compound; space group; theory; other spins edge below the valence band top [eV]; other spins edge above the conduction band bottom [eV]
MoLaBa2O6; P21/c; r2SCAN+U; 1.69; 0.48
NiCaBaF6; P-31c; r2SCAN+U; 0.12; 0.35
PuCuBaS3; Cmcm; r2SCAN meta-GGA; 1.16; 0.37
C18H18Cu3N18Na2O6; P-1; r2SCAN+rVV10; 0.03; 1.07
NpBaCs2F8; I-4m2; r2SCAN+U; 1.81; 1.01
CaCr2O9P2; Pnma; r2SCAN+U; 1.55; 0.84
monoclinic LiV2P3O12; -; r2SCAN+U; 0.96; 0.85
OsEu2H6; Fm-3m; r2SCAN meta-GGA; 2.38; 0.13
ThGdKTe6; Amm2; r2SCAN+rVV10; 0.02; 0.03
NpCuTlBr6; P-31c; r2SCAN+U+rVV10; 0.03; 0.66
Ba2CuF6; Cmce; r2SCAN+U; 0.23; 3.08
Dy12C6I17; C2/c; r2SCAN+rVV10; 0.48; 0.41
CeHIBr; P-3m1; r2SCAN+rVV10; 1.66; 0.78
C18H10Ca2CuO14; P-1; r2SCAN+rVV10; 0.25; 1.22
FeLi4Si2O7; Cc; r2SCAN+U; 1.50; 0.09
NpLiKBr6; P-31c; r2SCAN+U; 0.24; 0.80